Computed values

r2SCAN+rVV10 shifted to the HSE06 gap predicts that Cs2AgGdCl6 (Fm-3m) has an onset of direct absorption at 10 per μm of 6.54 eV, a direct absorption at 589 nm of 0.00 per μm and an efficiency of an ideal solar cell 0.5 μm thick by direct absorption of 0.0 %.
r2SCAN+U shifted to the HSE06 gap gives MnK6F8 (Fm-3m, #225) an onset of direct absorption at 10 per μm of 8.54 eV, a direct absorption at 589 nm of 0.00 per μm and an efficiency of an ideal solar cell 0.5 μm thick by direct absorption of 0.0 %.
r2SCAN+rVV10 shifted to the HSE06 gap predicts that elpasolite ScNaCs2Br6 (Fm-3m, #225) has an onset of direct absorption at 10 per μm of 4.87 eV, a direct absorption at 589 nm of 0.00 per μm and an efficiency of an ideal solar cell 0.5 μm thick by direct absorption of 0.0 %.
r2SCAN+rVV10 shifted to the HSE06 gap gives Fr2NaCmI6 (Fm-3m, #225) an onset of direct absorption at 10 per μm of 5.06 eV, a direct absorption at 589 nm of 0.00 per μm and an efficiency of an ideal solar cell 0.5 μm thick by direct absorption of 0.0 %.